First-principles data

Crystal  Symmetry  System  experiment  Functional  Remark  Result
orthorhombic Hf3AlN(001)/cubic CdSe(110)  -  -  -  r2SCAN+rVV10  this method failed a lab check: work of separation  work of separation 1.83 J/m²
InSiPS  Pmn21  -  -  TASK  -  calculated band gap 1.3 eV
Nb2PdS6  C2/m  electrons  -  HSE06 + spin-orbit coupling  -  highest power factor over relaxation time (with a coefficient of at least 100 microvolt per K, 900 K) 33 ×10¹⁰ W/(m K² s)
BaMgO2  P4/nmm  lithium-on-magnesium substitution, in the growth that favours it most  -  r2SCAN with HSE06 band edges  further charges may be stable  formation energy with Fermi level at valence band top (charge 0) 0.74 eV; formation energy with Fermi level at valence band top (charge -1) 1.95 eV
Ti3SBr7  P3m1  -  -  r2SCAN+U+rVV10  -  mean Bader basin volume (Ti) 10.3 Å³; mean Bader basin volume (S) 29.1 Å³; mean Bader basin volume (Br) 33.3 Å³
MgPb4SSe4  I4/m  -  -  PET-OMAD-S (machine-learned potential)  -  volume 26 Å³/atom
CoSO4 (cobaltous sulfate)  Cmcm  at 300 K  -  r2SCAN+U  -  median free path (heat carriers) 17 nm; median speed (heat carriers) 3.1 km/s; median lifetime (heat carriers) 5.0 ps
LuMn2Ge2  I4/mmm  -  -  r2SCAN + spin-orbit coupling  -  orbital moments (spins along a, Lu) 0.001 μB
CaMnO2  R-3m  -  -  r2SCAN + spin-orbit coupling  -  magnetic anisotropy constant 0.072 MJ/m³; magnetic anisotropy energy 0.022 meV per magnetic atom
Tl3BrF2  P21/m  -  -  r2SCAN+rVV10 shifted to the HSE06 gap  -  refractive index at long wavelengths 2.16; electronic permittivity 4.67; refractive index at 589 nm 2.27; birefringence at long wavelengths 0.052; birefringence at 589 nm 0.065; Abbe number 14
InTeBr  P21/c  -  -  r2SCAN+rVV10  -  mean electron mass 0.63 m_e
Rb2Hg3Sn2S8  P21/c  -  Rb2Hg3Sn2S8 (monoclinic): band gap = 2.4 eV  HSE06  -  calculated band gap 2.7 eV
Mg2AuZn  P4/mmm  -  -  r2SCAN  -  resistivity times mean free path along worst axis 9.74 ×10⁻¹⁶ Ω m²
AgGaSi3H2Br2Cl  P-1  -  -  r2SCAN  -  density 3.44 g/cm³; energy above competing phases 62 meV/atom; cohesive energy 3.21 eV/atom
ScZr3C  Pm-3m  on the lattice of ScZr3O  -  r2SCAN  without LO-TO splitting  top optical phonon 550 cm-1
ZnC4O4·2H2O  C2/c  -  -  r2SCAN+rVV10  -  density 2.43 g/cm³; energy above competing phases 229 meV/atom; cohesive energy 4.81 eV/atom
Au3Ag  Pmm2  at 1.5 GPa  -  PBEsol  -  density of states within about 0.2 eV of the Fermi level 0.334 states/eV per atom; mean Fermi velocity 9.982 10⁵ m/s
Hf2SnB  R-3m  -  -  r2SCAN  -  colour CIELAB (L*) 77; colour CIELAB (a*) 2; colour CIELAB (b*) -1; colour CIELAB (C*) 2
InSn2SbTe5  Cmc21  -  -  r2SCAN+rVV10  -  energy above hull 32 meV/atom; cohesive energy 3.01 eV/atom; density 6.18 g/cm³; formation energy with spin-orbit coupling -0.237 eV/atom
Fr8AmO6  R-3  -  -  r2SCAN+rVV10  -  electrons per atom (filled shells, Am 6d) 1.5; band centre from the Fermi level (filled shells, Am 6d) -2.98 eV; electrons per atom (filled shells, Am 5f) 5.9; band centre from the Fermi level (filled shells, Am 5f) -1.37 eV; electrons per atom (filled shells, O 2p) 5.1; band centre from the Fermi level (filled shells, O 2p) -2.18 eV
Mg3Sb2 (trimagnesium diantimonide)  R-3c  -  -  r2SCAN shifted to the HSE06 gap + spin-orbit coupling  -  refractive index at long wavelengths 3.24; electronic permittivity 10.5; refractive index at 589 nm 4.09; birefringence at long wavelengths 0.010; birefringence at 589 nm 0.095; onset of direct absorption at 1 per μm 1.92 eV
LaOsGe3  I4mm  -  -  r2SCAN  -  plasma energy 3.7 eV; root mean square Fermi speed 0.53 ×10⁶ m/s; states of both spins at Fermi level 0.39 per eV per atom; electron phonon coupling lambda 0.39; transport electron phonon coupling 0.40; phonon energy below which half of the transport coupling lies 14 meV
La5GeS5  C2/m  -  -  r2SCAN+rVV10  -  states at the Fermi level 0.25 per eV per atom
Mg3GaO  Pm-3m  -  -  vdW-DF2  -  lowest optical phonon at the zone centre (negative if imaginary) 142.0 cm⁻¹